Computed values

Calculations on zircon-type NbBO4 with r²SCAN, quasi-harmonic to first order, at constant pressure, with the electrons' part, if any yield a CP (r²SCAN, T = 300 K) of 90.0 J/(mol K).